Simulation summary

compound, symmetry, case, functional, remark, result
gold germanide Au13Ge2, "P-1, triclinic", -, DFT (r2SCAN), -, minimum Au–Ge interatomic distance 2.53 Å; shortest Au–Au distance 2.78 Å
Ca2Ge3O8, "C2/m, monoclinic", "Al substitutional on Ge, site 4h at 0 0.26 0.5, in the growth that favours it most", r²SCAN with HSE06 band edges, further charges may be stable, defect formation energy at the valence band maximum (q = 0) 1.90 eV; defect formation energy at the valence band maximum (q = -1) 3.52 eV
Ba3B6O11(OH)2, "Pc, monoclinic", at 300 K, DFT (r2SCAN), -, lattice thermal conductivity 1.4 W/m-K; kL (no isotope scattering) 1.4 W/m-K; κL at 100 nm grain size 1.2 W/m-K; lattice thermal diffusivity αL 0.69 mm²/s; volumetric heat capacity at constant volume 1.99 MJ/(m³ K); heat-capacity-weighted anharmonic linewidth-to-frequency ratio in percent 3.0
Sb5Se(310) surface, "Cm, monoclinic", -, DFT (r2SCAN), -, surface energy per unit area 0.20 J/m²
cubic Mn3Ga, "Fm-3m, cubic", -, optB86b-vdW, without LO-TO splitting, highest-frequency Γ mode without LO–TO splitting 264 cm^-1
EuHBr, "P4/nmm, tetragonal", at 300 K, DFT (r2SCAN), -, phonon thermal conductivity in the a direction inside one 100 nm grain 2.9 W/m-K; lattice thermal conductivity along the b axis within a single 100 nm grain 2.9 W/m-K; κL along c in a single 100 nm grain 1.4 W/m-K
Cd4ZnSeTe4(11-20) surface, "R3m, rhombohedral", 8.9 Å film, hybrid DFT (HSE06), -, computed Eg (direct) 2.196 eV
KHC3O2, "P21/c, monoclinic", -, DFT (r2SCAN), -, first moment of the normalized potassium partial phonon density of states 126 cm^-1; first moment of the normalized hydrogen partial phonon density of states 1615 cm^-1; first moment of the normalized carbon partial phonon density of states 883 cm^-1; first moment of the normalized oxygen partial phonon density of states 471 cm^-1